Computed values

At the r2SCAN+U level, KYMnWO6 (P2_1) shows an elastic shear modulus of 56 GPa and a Young's modulus of elasticity of 145 GPa.
At the optPBE-vdW level, AgZn2AlTe4 (I-42m) shows a c13 of 34.34 GPa, a c33 of 56.64 GPa, a c44 of 24.75 GPa, a ν (Hill average) of 0.310, a longitudinal acoustic velocity (polycrystalline average) of 3.558 km s⁻¹ and a polycrystalline shear wave velocity of 1.868 km s⁻¹.
At the r2SCAN meta-GGA level, WTeS (F-43m) shows an ε″ (interband, 0.5 eV) of 32, an ε″ (interband, 0.75 eV) of 20, an ε″ (interband, 1 eV) of 4.6, an ε″ (interband, 1.25 eV) of 11, an ε″ (interband, 1.5 eV) of 11 and an ε″ (interband, 2 eV) of 5.3.
At the r2SCAN meta-GGA level, Ta4Ru5In (P4/mmm) shows a ρλ figure of merit along the worst transport axis of 96.8 ×10⁻¹⁶ Ω m² and a charge-current spin polarization Pj of 28 %.
According to r2SCAN meta-GGA, the (0 0 1) surface of TiNiSi-type MnCoSi (Mn-terminated, with Si beneath) has a work function of 3.99 eV.
According to r2SCAN meta-GGA, Sr2AgZn5 (Cmcm) has a Re εr at 633 nm wavelength of -13 and an imaginary part of the dielectric function at 633 nm of 15.
At the r2SCAN meta-GGA level, LaYNi4Sn2 (P-6m2) (remark: metallic, and in good metals electrons carry most of the heat) shows a K/G of 2.16, a longitudinal sound velocity vL of 4.14 km s⁻¹, a S-wave velocity VS of 2.22 km s⁻¹, an average sound velocity of 2.48 km s⁻¹, a T_Debye of 277 K and an amorphous limit of the lattice thermal conductivity of 0.67 W m⁻¹ K⁻¹.
At the HSE06 + SOC level, holes in SrY2F8 (C2/m) (remark: The holes are so heavy that they may hop rather than move in bands, which the calculation assumes) shows a thermopower S with 1e+18 carriers/cm³ at 300 K of 752 μV K⁻¹, a thermopower S with 1e+19 carriers/cm³ at 300 K of 554 μV K⁻¹, a thermopower S with 1e+20 carriers/cm³ at 300 K of 358 μV K⁻¹ and a thermopower S with 1e+21 carriers/cm³ at 300 K of 170 μV K⁻¹.